DFT results

compound	space group	case	theory	bulk modulus K [GPa]	measured
W3Al	Pm-3n, cubic	-	r²SCAN	268	-
CdIn4Bi4S	R3m, rhombohedral	-	PBEsol	37	-
HfTi3O8	P21	-	r²SCAN	209	-
helvite (Be3Mn4Si3O12S)	-	-	PET-OMat, Reuss's bound at 300 K, on a structure that the potential relaxed and DFT didn't	107	bulk modulus 111 GPa (helvite, single crystal, single-crystal compression)
Ti2Rh5Al	Pbam, orthorhombic	-	r²SCAN	231	-
Zr3PdPtNiAl3	P-6, hexagonal	-	MACE-MPA-0 (machine-learned potential)	133	-
HfTi5N5	C2/m	-	LDA	267	-
HfZnGa2	P4/mmm, tetragonal	-	PBEsol	116	-
Pb3Fe2F12	P-1, triclinic	-	r2SCAN+U	42	-
ScZr2N3	I4/mmm, tetragonal	-	r²SCAN	249	-
LaLu2NO2	P-3m1	-	PBEsol	159	-
ScZr6N8	Fm-3m, cubic	-	r²SCAN	239	-
ScTaN2	P6_3/mmc, hexagonal	-	r²SCAN	293	-
Ag2AlBSe4	I-4, tetragonal	-	r²SCAN	68	-
Ba2SrAlO	P4/mmm, tetragonal	-	SevenNet-l3i5 (machine-learned potential)	30	-
Be8CoIrAl2	P-4m2, tetragonal	1 + 1 superlattice	PBEsol	174	-
BeS	R3m, rhombohedral	-	r²SCAN	98	BeS (F-43m): bulk modulus 105 GPa
ordered Ba0.5Sr0.5Sc4Os3Sb	P4mm, tetragonal	-	r²SCAN	74	-
Sc2Mg2Ag3Zn	P-4m2, tetragonal	-	r²SCAN	79	-
Mn4RhAl	Amm2, orthorhombic	-	r²SCAN	108	-
SrWN3	P1, triclinic	-	r²SCAN	114	-
BaBiF5	C2/c, monoclinic	-	r²SCAN	71	-
V6CoAs	Pm-3, cubic	-	r²SCAN	204	-
CaAl2Ge2	P-3m1, trigonal	-	r²SCAN	64	-
OsTeS	Pbca, orthorhombic	-	r2SCAN+rVV10	164	-
Hf2CS	R-3m	-	SevenNet-l3i5 (machine-learned potential)	164	-
La5As4Se	Immm, orthorhombic	-	r2SCAN+rVV10	73	-
TiIr4Zn2Ga	P4/mmm, tetragonal	-	r²SCAN	247	-
C12H9FN2O	Cc	-	r2SCAN+rVV10	14	-
Sn2TeSe3	Pm	-	r2SCAN+rVV10	30	-
Zn2SnS4	I-42m	-	r²SCAN	42	-
La2TiN3	Cmcm, orthorhombic	-	r²SCAN	141	-